{"compound": "amorphous Sb26Se52S22", "method": "r2SCAN+rVV10", "remark": "a learned potential made the glass; this method failed its lab check; its conductivities tend to be low", "Allen–Feldman thermal conductivity κ_AF at 300 K [W/m·K]": 0.145, "heat diffusivity at 300 K [mm²/s]": 0.109}
{"compound": "Ta4Mo", "space_group": "R-3m", "system": "+2.25% uniaxial strain along [11-20], other dimensions held", "method": "SevenNet-l3i5 (machine-learned potential)", "remark": "without LO-TO splitting", "highest optical phonon frequency at Γ [1/cm]": 162}
{"compound": "nickel germanate(100)", "space_group": "Fd-3m, No. 227", "method": "r2SCAN+U", "remark": "may be polar", "surface energy per unit area [J/m^2]": 1.70}
{"compound": "CuDyOSe", "space_group": "P4/nmm, No. 129", "system": "electron transport", "method": "HSE06", "largest ratio of power factor to scattering time at 300 K [×10¹⁰ W/(m K² s)]": 2.1, "largest ratio of power factor to scattering time at 600 K [×10¹⁰ W/(m K² s)]": 9.4, "largest ratio of power factor to scattering time at 900 K [×10¹⁰ W/(m K² s)]": 31}
{"compound": "α-Co2P2O7", "space_group": "P21/c", "method": "r2SCAN+U shifted to the HSE06 gap", "refractive index at 589 nm approximately along c*": 1.70, "n(589 nm) at 5° from the a axis": 1.73, "refractive index at 589 nm for light polarized along b": 1.76}
{"compound": "HoMoO4Cl", "space_group": "C2/m", "method": "HSE06", "remark": "4f levels left out", "calculated band gap E_g [eV]": 3.78}
{"compound": "InZn3CuS5", "space_group": "P1, No. 1", "system": "H interstitial defect", "method": "r2SCAN with HSE06 band edges", "transition level (+/−) above E_v [eV]": 1.56, "transition level (+/−) below E_c [eV]": 0.62}
{"compound": "Zn2Ca2As3", "space_group": "C2/m, No. 12", "method": "r2SCAN + SOC", "remark": "The undoped crystal's own electrons and holes change the coefficient by 10 μV/K or more up to 10¹⁸ per cm³ at 600 K and up to 10¹⁹ at 900 K, and the second set's often at heavier doping and lower temperature too. Those values hang on the gap, and on giving electrons and holes the same relaxation time. r2SCAN usually makes a gap too narrow. HSE06 gives these bands a gap of 0.80 eV", "intrinsic thermopower along the third most conductive direction at 300 K [uV/K]": -384, "intrinsic thermopower along the third most conductive direction at 600 K [uV/K]": -182, "intrinsic thermopower along the third most conductive direction at 900 K [uV/K]": -94}
{"compound": "NpRb2I6", "space_group": "R-3, No. 148", "method": "HSE06", "calculated band gap E_g [eV]": 2.22}
{"compound": "Zn2Cd2TeSe3", "space_group": "C2, No. 5", "method": "HSE06 + SOC", "thermopower S (undoped, T = 900 K) [uV/K]": -636}
{"compound": "Hg2Cd3S5", "space_group": "R3m, No. 160", "method": "HSE06", "minimum optical phonon frequency ω_min at the Γ point (imaginary modes negative) [1/cm]": 24.13}
{"compound": "GdBCO", "space_group": "Pmmm, No. 47", "experiment": "bulk modulus = 155 GPa (powder, oxygen-deficient O7-δ, high-pressure X-ray diffraction)", "method": "r2SCAN", "logarithmic derivative of the magnetic moment with respect to volume": 0.12, "bulk modulus (K) [GPa]": 122}
{"compound": "Y4CAs", "space_group": "C2/c, No. 15", "method": "r2SCAN+rVV10", "Y 4d orbital occupancy per atom": 1.9, "C 2p orbital occupancy per atom": 3.4, "mean energy of the filled carbon 2p states measured from the Fermi level [eV]": -2.07, "As 4s orbital occupancy per atom": 1.5, "mean energy of the filled arsenic 4s states measured from the Fermi level [eV]": -10.95, "As 4p orbital occupancy per atom": 3.9}
{"compound": "Al2Se3S2", "space_group": "Cm, No. 8", "system": "uniaxially strained by +1% along [010]", "method": "r2SCAN0", "calculated direct band gap [eV]": 3.877}
{"compound": "Hf3S5Te", "space_group": "P31m, No. 157", "system": "2D sheet, 2 monolayers", "method": "LDA", "remark": "doubtful", "CBM depth below vacuum [eV]": 5.26}
{"compound": "RuThSb2", "space_group": "P4/nmm, No. 129", "method": "r2SCAN", "calculated band gap E_g [eV]": 0.00}
{"compound": "A-site-ordered perovskite Fe4Cu3TmO12", "space_group": "Im-3, No. 204", "method": "r2SCAN+U", "remark": "without LO-TO splitting", "highest optical phonon frequency at Γ [1/cm]": 615}
{"compound": "AlIn3Zr12", "space_group": "P4/mmm, No. 123", "method": "r2SCAN", "remark": "metallic, and in good metals electrons carry most of the heat", "ratio of bulk modulus to shear modulus": 1.79, "longitudinal elastic wave velocity (v_l) [km s⁻¹]": 5.02, "transverse acoustic velocity [km s⁻¹]": 2.84, "mean sound speed [km s⁻¹]": 3.16, "characteristic Debye temperature Θ [K]": 336, "lower limit of lattice thermal conductivity [W/m·K]": 0.76}
{"compound": "Ag3MgCa2", "space_group": "P-3m1, No. 164", "method": "r2SCAN", "principal EFG component V_zz at the Mg site [×10²¹ V/m²]": -0.19, "asymmetry parameter η of the Mg EFG tensor": 0.00, "Mg quadrupolar coupling constant C_Q (absolute value) [MHz]": 0.899, "highest Mg NQR frequency [MHz]": 0.270}
{"compound": "Mn11GaGe11O33(BO3)", "space_group": "P1", "method": "r2SCANh", "ΔH_f [eV/atom]": -1.97}
{"compound": "Pb13Rh4La3", "space_group": "Pm-3n, No. 223", "method": "r2SCAN", "ΔH_f [eV/atom]": -0.44}
{"compound": "Ti2HfInN4", "space_group": "P2/m, No. 10", "method": "r2SCAN", "N(E) within ~0.2 eV of E_F [states/eV per atom]": 0.469}
{"compound": "Cu4Mg2V6O21", "space_group": "P1", "method": "r2SCAN", "electron mass 5° off the [1−10] direction [m_0]": 4.1, "electron mass 5° off the [110] direction [m_0]": 16}
{"compound": "CsP15", "space_group": "P-1, No. 2", "method": "r2SCAN+rVV10 shifted to the HSE06 gap", "calculated E_onset − E_g [eV]": 0.32, "direct absorption onset at α = 10 μm⁻¹ [eV]": 2.59, "589 nm absorption coefficient due to k-conserving transitions [per μm]": 0.00, "photovoltaic efficiency limit of a 0.5 μm film from direct optical transitions [%]": 14.1}
{"compound": "MgCd7Te8", "space_group": "Fmm2", "method": "r2SCAN+rVV10", "calculated largest E_g near the Fermi energy [eV]": 1.395, "calculated electronic gap between occupied and empty levels [eV]": 1.395}
{"compound": "YNb2Ga4", "space_group": "I4/mmm", "method": "r2SCAN", "elastic constant C11 [GPa]": 216, "elastic constant C12 [GPa]": 98.2, "elastic constant C13 [GPa]": 69.7, "elastic constant C33 [GPa]": 231, "elastic constant C44 [GPa]": 63.1, "elastic constant C66 [GPa]": 123}
{"compound": "chalcopyrite cadmium silicon arsenide", "method": "PBEsol, with the gap widened to HSE06's", "optical dielectric constant ε_∞ with the gap opened to match HSE06": 10.8, "static permittivity ε_s (HSE06-corrected band gap)": 13.3}
{"compound": "Cu2PdY3", "space_group": "P4/mmm, No. 123", "method": "r2SCAN", "interband ε_2 at 3 eV": 6.1, "interband ε_2 at 5 eV": 8.9}
{"compound": "AgPd2Rh", "space_group": "R-3m, No. 166", "method": "r2SCAN", "unscreened free-electron (Drude) plasma energy [eV]": 6.28, "minimum unscreened plasma energy over polarizations [eV]": 5.59, "lowest plasmon energy [eV]": 22.64, "LSPR quality factor −ε′/ε″ (λ = 633 nm)": 0.67, "solar absorptivity of the opaque material [%]": 27, "visible light transmission (VLT) through a 10 nm film [%]": 22}
{"compound": "GaNi9Sc2", "space_group": "P4/mmm, No. 123", "method": "PBEsol", "unit-cell edge length a [Å]": 3.634, "cell parameter along the c axis [Å]": 10.71, "density [g/cc]": 8.073, "mean distance to the closest neighbouring atom [Å]": 2.517, "distance from nickel to the closest atom in its first coordination shell [Å]": 2.464, "maximum first-shell bond length around nickel [Å]": 2.599}
{"compound": "FeCu2GeSe4", "space_group": "I-42m, No. 121", "method": "r2SCAN", "phonon free energy at 50 K [meV atom⁻¹]": 28, "phonon free energy at 100 K [meV atom⁻¹]": 23, "phonon free energy at 200 K [meV atom⁻¹]": 2, "phonon free energy at 298 K [meV atom⁻¹]": -31, "phonon free energy at 600 K [meV atom⁻¹]": -174, "phonon free energy at 1000 K [meV atom⁻¹]": -423}
{"compound": "InHg2CuS4", "space_group": "I-42m, No. 121", "method": "r2SCAN", "K_0 [GPa]": 65}